{"formula": "LaMnSbO6", "sg": "P312", "xc": "PBEsol+U", "m_e* [m_0]": 1.55}
{"formula": "Sc4Ru3Pd", "sg": "P4/mmm", "xc": "GAM", "N(E) within ~0.4 eV of E_F [states/eV per atom]": 0.693}